Computed values

Q: What does r2SCAN+rVV10 with HSE06 band edges give for Pnma Pt2Ge3(100) on P42/mnm NiF2(110) (remark: this method failed a lab check: a barrier's change between two metals on one substrate)?
A: The n-type Schottky barrier height is 2.69 eV and the p-type Schottky barrier height is 3.30 eV.